{"formula": "monoclinic Sc6Ni2RuIr3", "sg": "C2/m", "xc": "HSE06", "volume of the unit cell (Z = 2) [Å³]": 389.2}
{"formula": "tetragonal K4CuMg3F12", "sg": "I4/mmm", "xc": "r2SCAN+U", "volume of the unit cell [Å³]": 510.0, "number of formula units Z": 2}
{"formula": "Li3OCl", "sg": "Pm-3m", "xc": "r2SCAN", "volume of the unit cell (Z = 1) [Å³]": 56.56}
{"formula": "orthorhombic Cs2NiWS4", "sg": "Fddd", "xc": "r2SCAN+rVV10", "volume of the unit cell (64 atoms) [Å³]": 1818}
{"formula": "monoclinic PNbS5", "sg": "Pm", "xc": "PBE", "volume of the unit cell (Z = 1) [Å³]": 201.8}
{"formula": "orthorhombic TiMo2NbTe8", "sg": "Pmm2", "xc": "r2SCAN+rVV10", "volume of the unit cell [Å³]": 316.8, "number of formula units Z": 1}
{"formula": "triclinic Mn8O13F3", "sg": "P1", "xc": "r2SCAN+U", "volume of the unit cell (Z = 1) [Å³]": 235.0}
{"formula": "hexagonal LaSeF", "sg": "P6_3/mmc", "xc": "HSE06", "volume of the unit cell (6 atoms) [Å³]": 126.6, "volume per atom [Å³]": 21.10}
{"formula": "trigonal HfSi4C5", "sg": "P3m1", "xc": "PET-OMat-S (machine-learned potential)", "volume of the unit cell (Z = 1) [Å³]": 115.8, "volume per atom [Å³]": 11.58}
{"formula": "chalcocyanite (CuSO4)", "xc": "r2SCAN", "volume of the unit cell (Z = 4) [Å³]": 272.4}
{"formula": "rhombohedral Y3ScO6", "sg": "R-3", "xc": "PBEsol", "volume of the unit cell (hexagonal axes, Z = 6) [Å³]": 831.7}
{"formula": "double perovskite Ba2ScNbO6", "sg": "Fm-3m", "xc": "SevenNet-0+D3(BJ) (machine-learned potential)", "volume of the unit cell [Å³]": 567.7, "number of formula units Z": 4}
{"formula": "BiVO4", "sg": "P-4m2", "xc": "PBE", "volume of the unit cell (Z = 1) [Å³]": 74.20, "volume per atom [Å³]": 12.37}
{"formula": "monoclinic Zn3Al4O9", "sg": "C2/c", "xc": "HSE06", "volume of the unit cell (Z = 4) [Å³]": 591.4, "volume per atom [Å³]": 9.240}
{"formula": "B2 MgAu", "xc": "PET-OMAD-S (machine-learned potential)", "volume of the unit cell [Å³]": 34.46, "number of atoms in the cell": 2}
{"formula": "orthorhombic Rb3CuMnO4", "sg": "Cmcm", "xc": "PBE+U", "volume of the unit cell (Z = 4) [Å³]": 710.6}
{"formula": "tetragonal BaIn2Ga2", "sg": "I4/mmm", "xc": "MACE-MPA-0 (machine-learned potential)", "volume of the unit cell (Z = 2) [Å³]": 266.7}
{"formula": "cubic PdPt3", "sg": "Pm-3m", "xc": "PBE", "volume of the unit cell [Å³]": 61.93, "number of formula units Z": 1}
{"formula": "tetragonal Ba2Bi2O5", "sg": "P4/mmm", "xc": "PBEsol", "volume of the unit cell [Å³]": 160.0, "number of atoms in the cell": 9, "volume per atom [Å³]": 17.77}
{"formula": "orthorhombic Au3Si", "sg": "Cmmm", "xc": "r2SCAN+SOC", "volume of the unit cell (8 atoms) [Å³]": 137.0}
{"formula": "ZnSO4·7H2O", "sg": "P212121", "xc": "AM05", "volume of the unit cell (Z = 4) [Å³]": 972.0, "volume per atom [Å³]": 9.000}
{"formula": "monoclinic LiCuFeF6", "sg": "P2", "xc": "r2SCAN+U", "volume of the unit cell [Å³]": 191.9, "number of formula units Z": 2}
{"formula": "tetragonal Ba2BiH", "sg": "P4/nmm", "xc": "r2SCAN", "volume of the unit cell [Å³]": 266.2, "number of formula units Z": 2, "volume per atom [Å³]": 33.28}
{"formula": "orthorhombic Ti2W2CN", "sg": "Imm2", "xc": "optB88-vdW", "volume of the unit cell [Å³]": 149.7, "number of atoms in the cell": 12}
{"formula": "trigonal KBiS2", "sg": "P-3m1", "xc": "HISS", "volume of the unit cell (Z = 1) [Å³]": 108.9}
{"formula": "tetragonal RbFeO2", "sg": "P4_2/ncm", "xc": "r2SCAN+U", "volume of the unit cell (Z = 12) [Å³]": 888.5}
{"formula": "In3GaN4", "sg": "P-43m", "xc": "HSE06", "volume of the unit cell [Å³]": 114.8, "number of atoms in the cell": 8}
{"formula": "Dy2TeS2", "sg": "Immm", "xc": "HSE06", "volume of the unit cell (10 atoms) [Å³]": 301.3}
{"formula": "trigonal RbAu3Se2", "sg": "P-3m1", "xc": "r2SCAN+rVV10", "volume of the unit cell (Z = 1) [Å³]": 167.8}
{"formula": "triclinic C28H26O2N8S16", "sg": "P-1", "xc": "HSE06+D3", "volume of the unit cell [Å³]": 1020, "number of atoms in the cell": 80, "volume per atom [Å³]": 12.75}
{"formula": "tetragonal Cs2Ba2BiSb", "sg": "P-4m2", "xc": "PBE0", "volume of the unit cell (12 atoms) [Å³]": 645.6, "volume per atom [Å³]": 53.80}
{"formula": "orthorhombic AlTeBr", "sg": "Pbca", "xc": "HSE06+D3", "volume of the unit cell (Z = 8) [Å³]": 752.2}